First-principles data

- amorphous (ZnO)<sub>0.78</sub>(In<sub>2</sub>O<sub>3</sub>)<sub>0.22</sub>: r²SCAN+rVV10 (remark: a learned potential made the glass; this method failed its lab check; its conductivities tend to be low) Allen-Feldman thermal conductivity at 300 K 0.770 W/(m K), thermal diffusivity at 300 K 0.292 mm²/s
- amorphous In<sub>12</sub>Se<sub>88</sub>: r²SCAN+rVV10 (remark: a learned potential made the glass; this method failed its lab check; its conductivities tend to be low) Allen-Feldman thermal conductivity at 300 K 0.135 W/(m K), thermal diffusivity at 300 K 0.103 mm²/s
- amorphous Ge<sub>21</sub>S<sub>79</sub>: r²SCAN+rVV10 (remark: a learned potential made the glass; this method failed its lab check; its conductivities tend to be low) Allen-Feldman thermal conductivity at 300 K 0.162 W/(m K), thermal diffusivity at 300 K 0.123 mm²/s
- amorphous (SiO<sub>2</sub>)<sub>0.667</sub>(Y<sub>2</sub>O<sub>3</sub>)<sub>0.213</sub>(Al<sub>2</sub>O<sub>3</sub>)<sub>0.12</sub>: r²SCAN+rVV10 (remark: a learned potential made the glass; this method failed its lab check; its conductivities tend to be low) Allen-Feldman thermal conductivity at 300 K 0.792 W/(m K), thermal diffusivity at 300 K 0.381 mm²/s
- amorphous Si<sub>60</sub>C<sub>40</sub> (2.644 g/cc): r²SCAN+rVV10 (remark: a learned potential made the glass; this method failed its lab check; its conductivities tend to be low) Allen-Feldman thermal conductivity at 300 K 1.08 W/(m K), thermal diffusivity at 300 K 0.543 mm²/s
- amorphous (HfO<sub>2</sub>)<sub>0.721</sub>(Ta<sub>2</sub>O<sub>5</sub>)<sub>0.093</sub>(ZrO<sub>2</sub>)<sub>0.186</sub>: r²SCAN+rVV10 (remark: a learned potential made the glass; this method failed its lab check; its conductivities tend to be low) Allen-Feldman thermal conductivity at 300 K 0.824 W/(m K), thermal diffusivity at 300 K 0.333 mm²/s
- amorphous Ge<sub>10</sub>Sb<sub>36</sub>Te<sub>54</sub>: r²SCAN+rVV10 (remark: a learned potential made the glass; this method failed its lab check; its conductivities tend to be low) Allen-Feldman thermal conductivity at 300 K 0.153 W/(m K), thermal diffusivity at 300 K 0.130 mm²/s
- amorphous As<sub>10</sub>Sb<sub>20</sub>Te<sub>17</sub>Se<sub>53</sub>: r²SCAN+rVV10 (remark: a learned potential made the glass; this method failed its lab check; its conductivities tend to be low) Allen-Feldman thermal conductivity at 300 K 0.153 W/(m K), thermal diffusivity at 300 K 0.119 mm²/s
- amorphous Si<sub>73</sub>C<sub>14</sub>H<sub>13</sub> (at.%, 2.281 g/cc): r²SCAN+rVV10 (remark: a learned potential made the glass; this method failed its lab check; its conductivities tend to be low) Allen-Feldman thermal conductivity at 300 K 0.669 W/(m K), thermal diffusivity at 300 K 0.378 mm²/s